Computed values

RS-DDH gives Ba4 Ge2 S7 Se1 [P1] a calculated E_g of 3.75 eV. HSE gives H6 Pt1 Rb2 [Fm-3m] a calculated E_g of 5.08 eV. HSE gives Cs3 Np1 S8 Tb3 [R-3m] (remark: 4f levels left out) a calculated E_g of 2.91 eV. r2SCAN with spin-orbit coupling gives Cs1 La1 O12 P4 [P21] (with r2SCAN cell and atomic positions) a calculated E_g of 5.98 eV. HSE predicts that Ba6 S1 Se4 Te1 [C2/m] has a calculated E_g of 2.72 eV. HSE gives Al2 Si4 Sr3 [C2/m] a calculated E_g of 0.00 eV. HSE gives Bi2 Ge1 Se4 [R-3m] a calculated E_g of 0.86 eV. r²SCAN gives N4 U1 Y3 [I4/mmm] a calculated E_g of 0.00 eV. HSEsol gives Co1 Ni1 Si2 Yb1 [F222] a calculated E_g of 0.00 eV. r²SCAN predicts that Ag1 Sr4 Te5 [P3m1] has a calculated E_g of 0.00 eV. rMS-RPBEl predicts that Cs1 N1 O3 [R3m] has a calculated E_g of 3.57 eV. HISS gives a (100) slab of As1 Ga2 In3 Sb4 [Imm2] (slab thickness = 8.9 Å) a calculated E_g of 1.26 eV. PBE0 gives Mg1 O3 Zr1 [P4mm] a calculated E_g of 4.44 eV. revPBE0 gives Ag1 As1 Mg1 S4 [I-4] a calculated E_g of 3.50 eV. r2SCAN+rVV10 gives Mg(ClO4)2·4H2O [C2/m] a calculated E_g of 6.26 eV. r2SCANh gives h-BaTiO3 a calculated E_g of 3.09 eV. When BaTiO3 (P4mm) is measured, the band gap is 3.2 eV (undoped).